Simulation summary

* HgZnSeS [P3m1]: PET-OMAD-S (machine-learned potential) volume of the unit cell 94.70 Å³, number of formula units Z 1, volume per atom 23.68 Å³
* monoclinic Tl2WO6 [P2/c]: r2SCAN+rVV10 volume of the unit cell 462.6 Å³, number of atoms in the cell 36, volume per atom 12.85 Å³
* RbCu2VSe4 [Ama2]: PBE volume of the unit cell 853.1 Å³, number of formula units Z 4
* tetragonal MgRh2NiC [P4/mmm]: MS1 volume of the unit cell (5 atoms) 61.41 Å³, volume per atom 12.28 Å³
* rhombohedral InSbO2 [R-3m]: PBEsol volume of the unit cell (hexagonal axes) 190.3 Å³, number of formula units Z 3
* trigonal In2CS [P3m1]: PBEsol volume of the unit cell 82.38 Å³, number of atoms in the cell 4
* monoclinic PbCd4S3Se2 [C2/m]: PET-OMAD-S (machine-learned potential) volume of the unit cell (Z = 2) 437.9 Å³, volume per atom 21.90 Å³
* cubic CaYNi4 [F-43m]: r²SCAN volume of the unit cell 359.8 Å³, number of formula units Z 4
* BaCaMnCoO5 [I4/mmm]: r²SCAN volume of the unit cell (36 atoms) 447.0 Å³
* cubic Li2ZnMn3O8 [P213]: r2SCAN+U volume of the unit cell 543.8 Å³, number of formula units Z 4
* tetragonal Sr2EuCaMg2 [I4/mmm]: r²SCAN (remark: not the ground state) volume of the unit cell 955.0 Å³, number of formula units Z 4
* trigonal CdBr2 [P-3m1]: r2SCAN+rVV10 volume of the unit cell (3 atoms) 86.16 Å³
* monoclinic Te [C2]: rVV10 volume of the unit cell (6 atoms) 213.3 Å³
* orthorhombic InGaS2 [Pmn21]: r²SCAN volume of the unit cell 185.9 Å³, number of formula units Z 2
* tetragonal Ca3ZnSn2 [P4/mmm]: HSE06 volume of the unit cell 163.5 Å³, number of atoms in the cell 6
* Sc2FePt [P4/mmm]: r²SCAN volume of the unit cell 64.74 Å³, number of formula units Z 1